Computed values

r2SCAN with HSE06 band edges predicts that a substitutional phosphorus impurity at the silicon site in Ag₂BeSiSe₄ (space group No. 82) (optimal growth conditions for forming the defect) has a midgap formation energy of 1.04 eV. r2SCAN with HSE06 band edges gives a native oxygen interstitial in α-Al₂O₃ (space group No. 167) (optimal growth conditions for forming the defect) (remark: further charges may be stable) a midgap formation energy of 5.12 eV. r2SCAN with HSE06 band edges predicts that Be on B's site in LiGeBO4 (space group I-4) (in the growth that favours it most) (remark: further charges may be stable) has a midgap formation energy of 0.74 eV. r2SCAN with HSE06 band edges predicts that interstitial lithium in Ta₂O₅ (space group No. 8) (optimal growth conditions for forming the defect) (remark: further charges may be stable) has a midgap formation energy of -0.29 eV. r2SCAN+rVV10 with HSE06 band edges predicts that Nd on Ge's site in Ge4SeS3 (space group P-1) (site 2i at 0.38 0.25 0.88, in the growth that favours it most) (remark: further charges may be stable) has a midgap formation energy of 1.18 eV. r2SCAN with HSE06 band edges gives a substitutional nitrogen impurity at the tellurium site in IrSbTe (space group No. 198) (optimal growth conditions for forming the defect) (remark: further charges may be stable) a midgap formation energy of 4.85 eV. r2SCAN with HSE06 band edges predicts that an oxygen-site vacancy in Ag₂ScInO₄ (space group No. 164) (2d site (1/3, 2/3, 0.08), chemical potentials fixed by the decomposition products) (remark: further charges may be stable) has a midgap formation energy of 3.57 eV. r2SCAN+rVV10 with HSE06 band edges predicts that a substitutional aluminum impurity at the silicon site in ordered SiSe₀.₅S₁.₅ (space group No. 8) (optimal growth conditions for forming the defect) (remark: further charges may be stable) has a midgap formation energy of 0.35 eV.